Simulation summary

Formula; Symmetry; Functional; Square of the largest thickness-shear coupling factor k [%]; Maximum e31,f [C/m²]; Maximum energy harvesting figure of merit [GPa]
Y4MnOS6; P63mc; r2SCAN and HSE06; 7.1; 0.81; 3.4
MoTe2; P-6m2; r2SCAN+rVV10 and r2SCAN; 1.1; 0.38; 0.8
C2H6KN4O4P; Fdd2; r2SCAN+rVV10 and r2SCAN; 1.3; 0.08; 0.16
Ba2MoO5; Pna21; r2SCAN; 9.7; 1.16; 5.1
C2H2CaO4; P43212; r2SCAN+rVV10 and r2SCAN; 0.1; 0.04; 0.03
ZnAl2Te4; P-42m; r2SCAN+rVV10 and r2SCAN; 0.2; 0.07; 0.06
ScZrTaO6; P42nm; r2SCAN; 0.0; 0.15; 0.07